First-principles data

Within r2SCAN+rVV10, C$_{12}$H$_{10}$CoKN$_{10}$ [C2/c] is found to have a cell volume (Z = 4) of 1586 Å³. Within LDA, YAlO3 [Imma] is found to have a cell volume V (20 atoms) of 195.0 Å³ and a volume per atom of 9.749 Å³.